| Formula | Space group | Functional | Remark | Result |
|---|---|---|---|---|
| Ru4Al3B2(100) slab | P4/mmm, #123 | r2SCAN | on (100), O next to Al, H to Ru | activation barrier Ea for H2O(ads) dissociation calculated with the r2SCAN functional 0.83 eV; dissociative adsorption barrier of gas-phase H2O (r2SCAN) 0.07 eV; r²SCAN transition state energy for dissociative chemisorption of H2O 0.068 eV |
| Mn3Co3Ga2(11-20) slab | R3m, #160 | r2SCAN | on (11−20), O next to Mn, H to Co | activation barrier Ea for H2O(ads) dissociation calculated with the r2SCAN functional 0.53 eV; r²SCAN transition state energy for dissociative chemisorption of H2O -0.001 eV |